Computed values

PbFCl, freestanding sheet by DFT (LDA) -> computed direct gap Eg,dir 4.071 eV
Ga₅AlAs₄Sb₂ [P3m1, #156] by hybrid DFT (HSE06) -> computed direct gap Eg,dir 0.381 eV
LiCa₂SbO [P4/mmm, #123] by CAM-B3LYP -> computed direct gap Eg,dir 3.566 eV
YbTaO₄ (ytterbium tantalate) [I4₁/amd, #141] by HLE17 (remark: 4f levels left out) -> computed direct gap Eg,dir 4.816 eV